{"formula": "Al5Rh4Nb", "sg": "P4/mmm", "xc": "DFT (r2SCAN)", "volume of the conventional unit cell (Z = 1) [Å³]": 138.9}
{"formula": "Ti2InGa", "sg": "P4/mmm", "xc": "r2SCAN-L", "conventional cell volume (4 atoms) [Å³]": 69.09, "volume per atom [Å³]": 17.27}
{"formula": "CrAg2O2", "sg": "P-3m1", "xc": "DFT (r2SCAN)", "unit cell volume (5 atoms) [Å³]": 65.15}
{"formula": "SbAsP2Se6", "sg": "P1", "xc": "vdW-DF-cx", "conventional cell volume (10 atoms) [Å³]": 246.0, "volume per atom [Å³]": 24.60}
{"formula": "Tl4HgP2", "sg": "R-3m", "xc": "DFT (r2SCAN)", "cell volume (hexagonal axes, 21 atoms) [Å³]": 629.8}
{"formula": "AuNi6W", "sg": "P4/mmm", "xc": "DFT (r2SCAN)", "volume of the unit cell [Å³]": 95.20, "number of formula units Z": 1}
{"formula": "cubic CdCsCl3", "sg": "Pm-3m", "xc": "DFT (PBE)", "conventional cell volume (Z = 1) [Å³]": 151.1, "volume per atom [Å³]": 30.23}
{"formula": "CuTa", "sg": "P-6m2", "xc": "HSE12s+SOC", "cell volume (Z = 1) [Å³]": 31.19}